First-principles data

Compound	Symmetry	Theory	Result
Rb2HPO3	Pnma	r2SCAN+SOC	valence spin splitting 0.00 meV; valence spin splitting coefficient α 0.00 eV Å; conduction spin splitting 0.00 meV; conduction spin splitting coefficient α 0.00 eV Å
Na2PO3F	P212121	r2SCAN+SOC	valence spin splitting 0.00 meV; conduction spin splitting 0.00 meV
BaZn2P2	Pnma	r2SCAN+SOC	valence spin splitting 0.00 meV; valence spin splitting coefficient α 0.00 eV Å; conduction spin splitting 0.00 meV; conduction spin splitting coefficient α 0.00 eV Å
Au7P10I	P-62m	r2SCAN+SOC	valence spin splitting 0.00 meV; valence spin splitting coefficient α 0.12 eV Å; conduction spin splitting 0.00 meV; conduction spin splitting coefficient α 0.23 eV Å